HfTiCN (No. 160)
functional: PET-OMat-S (machine-learned potential)
volume of the conventional unit cell (hexagonal axes, Z = 3): 132.7 Å³
volume per atom: 11.06 Å³

Nb2LiO5 (No. 1)
functional: r2SCAN
volume of the conventional unit cell (Z = 2): 185.1 Å³

Cd2La2AsPO2 (No. 99)
functional: r2SCAN
volume of the conventional unit cell (8 atoms): 163.0 Å³

Ba3AlN3 (P63/m)
functional: r2SCAN
volume of the conventional unit cell: 324.5 Å³
number of atoms in the cell: 14
volume per atom: 23.18 Å³

Ir6MnW (No. 187)
functional: r2SCAN
volume of the conventional unit cell: 113.8 Å³
number of atoms in the cell: 8

Al3Pd2La (No. 191)
functional: r2SCAN
volume of the conventional unit cell: 111.5 Å³
number of atoms in the cell: 6
volume per atom: 18.58 Å³

BaSiB2O6 (P21/c)
functional: r2SCAN
volume of the conventional unit cell (Z = 4): 452.0 Å³

Zn2HgMgSe4 (No. 82)
functional: LDA
volume of the conventional unit cell: 387.9 Å³
number of formula units Z: 2

Al4IrFeY2 (No. 38)
functional: r2SCAN
volume of the conventional unit cell: 299.7 Å³
number of formula units Z: 2

Sc6Al2O (Fm-3m)
functional: vdW-DF2
volume of the conventional unit cell: 711.1 Å³
number of atoms in the cell: 36

Bi2Sb4O8S (P-1)
functional: r2SCAN
volume of the conventional unit cell: 282.0 Å³
number of formula units Z: 1

Ni2SSe (No. 115)
functional: PBEsol
volume of the conventional unit cell: 66.74 Å³
number of formula units Z: 1